Q: What does r²SCAN give for Al6GaP7 (I-4m2) (remark: doubtful)?
A: The mean electron effective mass is 0.34 m_e.

Task: estimate the r²SCAN result for the (010) facet of Mo6LaSe4S4 (P1) (outermost layer Se, subsurface Mo).
Answer: work function 5.28 eV

Task: estimate the r²SCAN result for V2Mg4O9 (P-3c1).
Answer: highest mode slope 4.0 cm-1/GPa, highest mode Gruneisen parameter 0.83, least Gruneisen parameter of modes from 50 cm-1 0.71 and bulk modulus 169 GPa

Task: estimate the r2SCAN+rVV10 result for In2Zn3F8 (C2/m) (temp. 300 K).
Answer: median free path (heat carriers) 22 nm, median speed (heat carriers) 1.7 km/s and median lifetime (heat carriers) 12 ps

Q: What does r²SCAN give for Na2RbBO3 (Pmmn)?
A: The net magnetic moment is 0.00 μB/atom.

Q: What does HSE06 give for SrNi2V2O8·2H2O (C2/m)?
A: The theoretical band gap is 4.26 eV.

Q: What does r2SCAN+rVV10 give for amorphous Ta88La12 oxide (remark: a learned potential made the glass)?
A: The density is 7.33 g/cm³.

Task: estimate the r²SCAN result for ZnPdPr (P-62m).
Answer: colour CIELAB (L*) 79, colour CIELAB (a*) -2, colour CIELAB (b*) 8 and colour CIELAB (C*) 8